First-principles data

| crystal | space group | system | theory | net magnetic moment μ [μB per atom] |
|---|---|---|---|---|
| tetragonal Cu₃Co₄Ti | No. 139 | constrained to the TiCo₄Al₃ lattice | PBEsol | 0.38 |